Compound; Symmetry; System; Theory; Mean lattice thermal conductivity at 300 K by the Boltzmann equation in a learned potential, with one element's mass changed [W/(m K)]; Lattice thermal conductivity in its best direction at 300 K by the Boltzmann equation in a learned potential, with one element's mass changed [W/(m K)]; Lattice thermal conductivity in its worst direction at 300 K by the Boltzmann equation in a learned potential, with one element's mass changed [W/(m K)]; Ratio of the best direction's lattice thermal conductivity to the worst's at 300 K by the Boltzmann equation in a learned potential, with one element's mass changed; Mean lattice thermal conductivity with one isotope of each element at 300 K by the Boltzmann equation in a learned potential, with one element's mass changed [W/(m K)]; Mean width of the phonons, as a share of their frequency, at 300 K by the Boltzmann equation in a learned potential, with one element's mass changed [%]
GaBe₂CuTe₄; I4̄2m; temperature: 300, mass of: Cu, mass: 6.9; Boltzmann equation in PET-MAD, on a structure that the potential relaxed and DFT didn't, with Cu's mass set to 6.9; 24.67; 25.12; 23.77; 1.06; 28.16; 0.64